Simulation summary

PBEsol gives GaAl4P4As (Cm) a unit-cell volume of 417.3 Å³ and a number of formula units Z of 2.

PBE predicts that Nb3TaC3Si (P3m1) has a conventional cell volume of 201.4 Å³ and a number of formula units Z of 2.

r2SCAN+rVV10 gives K3BC2N2 (Imm2) a conventional cell volume (16 atoms) of 293.1 Å³ and a volume per atom of 18.32 Å³.

GFN1-xTB (tight binding) predicts that SnSi3 (Pmmn) has a volume of the unit cell (8 atoms) of 193.2 Å³ and a volume per atom of 24.15 Å³.

MACE-MPA-0 (machine-learned potential) gives HfBC (P-6m2) (remark: doubtful: it relaxed to a cell whose proportions differ from the given one's by over 8%) a unit cell volume of 26.97 Å³ and a number of formula units Z of 1.

HSE06 gives Mn2PtGe (P4/mmm) a unit cell volume (4 atoms) of 62.61 Å³ and a volume per atom of 15.65 Å³.

MS-PBEl gives chalcopyrite AgGaSe2 (I-42d) a cell volume V (16 atoms) of 404.7 Å³.

r2SCAN predicts that NaCaCl3 (R3c) has a unit-cell volume (hexagonal axes, Z = 6) of 785.2 Å³.